Calculated properties

CO2 (I-42d) by LDA -> electron effective mass m* 0.87 m0
GaB2N2P (I-4m2), on the lattice of AlB2N2P by r²SCAN+rVV10 -> electron effective mass m* 0.39 m0